{"formula": "trigonal Ca2SnSe3", "sg": "P-3m1, #164", "xc": "r2SCAN+rVV10", "Ca RMS displacement per axis at 0 K [Å]": 0.052, "Sn RMS displacement per axis at 0 K [Å]": 0.047, "Se RMS displacement per axis at 0 K [Å]": 0.044}
{"formula": "monoclinic FeCo2Ge4", "sg": "C2/m, #12", "case": "+0.8% equibiaxial strain in (001)", "xc": "PBEsol+DMFT", "highest long-lived on-site d-electron moment in the paramagnetic (PM) phase [Bohr magnetons]": 0.339, "largest unscreened (instantaneous) d-shell local moment [Bohr magnetons]": 1.666, "quasiparticle mass renormalisation": 1.604}
{"formula": "orthorhombic Rb2CaSe2", "sg": "Ibam, #72", "xc": "r2SCAN+rVV10", "ΔEf [eV per atom]": -1.62}
{"formula": "tetragonal Sr8Pd5Au", "sg": "I-4, #82", "xc": "r2SCAN meta-GGA", "shear modulus [GPa]": 14.0, "tensile modulus [GPa]": 37.0, "Poisson ratio": 0.32, "density [g/cc]": 5.69, "incompressibility K [GPa]": 34.4, "universal anisotropy index A^U": 1.2}
{"formula": "orthorhombic TaCoNi2", "sg": "Pmmn, #59", "xc": "r2SCAN meta-GGA", "net magnetic moment μ [μB/atom]": 0.00}
{"formula": "cubic titanium trialuminide", "xc": "r2SCAN meta-GGA", "mean linear expansion coefficient α at 1000 K [ppm/K]": 12.7, "mean linear expansion coefficient α at 1300 K [ppm/K]": 12.9}
{"formula": "orthorhombic W3Pt11", "sg": "Amm2, #38", "xc": "r2SCAN meta-GGA", "CIELAB lightness L*": 83, "color coordinate a*": -1, "CIELAB b*": 1, "CIELAB chroma": 1}
{"formula": "orthorhombic Eu3In2O7", "sg": "Cmc2_1, #36", "xc": "r2SCAN meta-GGA", "plasma energy [eV]": 0.28, "root-mean-square Fermi velocity [×10⁵ m/s]": 0.18, "resistivity–mean free path product (ρλ) [×10⁻¹⁶ Ω m²]": 131, "minimum unscreened plasma frequency [eV]": 0.21, "maximum plasma energy ħω_p [eV]": 0.36, "ρ × λ (best axis) [×10⁻¹⁶ Ω m²]": 89.3}
{"formula": "monoclinic C34H16", "sg": "P2_1/c, #14", "case": "-2.25% (001) biaxial strain, out-of-plane dimension fixed", "xc": "SCAN+rVV10", "harmonic mean of the directional hole effective masses [m₀]": 2.603}
{"formula": "Ag2PdO2", "sg": "Immm", "xc": "r2SCAN meta-GGA", "calculated band gap [eV]": 0.26}
{"formula": "tetragonal CuGaGeS4", "sg": "I-4, #82", "case": "neutral vacant S site, S-rich regime", "xc": "r2SCAN+rVV10", "defect formation enthalpy ΔHf [eV]": 2.25}
{"formula": "tetragonal Zr3SnO8", "sg": "I-42m, #121", "xc": "DFT (PBEsol)", "volume per atom [Å³/atom]": 11.2}
{"formula": "tetragonal RuGa", "sg": "P4/mmm, #123", "case": "neutral vacant Ru site, 32-atom supercell at -1.5% (001) epitaxial strain", "xc": "LAK", "D(E) averaged from about 0.4 eV below to about 0.4 eV above EF [states/eV per atom]": 0.697}
{"formula": "rhombohedral Ra3ZnO4", "sg": "R-3c, #167", "xc": "r2SCAN meta-GGA", "net magnetic moment μ [μB/atom]": 0.00}
{"formula": "L21 DyAu2In", "xc": "r2SCAN meta-GGA", "Fermi-level density of states [per eV per atom]": 0.38}
{"formula": "tetragonal BaLa4In5", "sg": "P4/mmm, #123", "xc": "r2SCAN meta-GGA", "remark": "metallic, and in good metals electrons carry most of the heat", "B/G ratio": 2.28, "longitudinal wave speed cL [km s⁻¹]": 3.29, "transverse sound velocity [km s⁻¹]": 1.73, "average sound velocity [km s⁻¹]": 1.94, "θD [K]": 181, "minimum lattice thermal conductivity [W/m·K]": 0.37}